Computed values

MgHfAs2 [R-3m] was studied in r2SCAN, where its cell volume V (hexagonal axes, 12 atoms) equals 245.3 Å³.
CoPd2 [I4/mmm] was studied in MEAM (force field), where its unit-cell volume equals 80.97 Å³ and its number of formula units Z equals 2.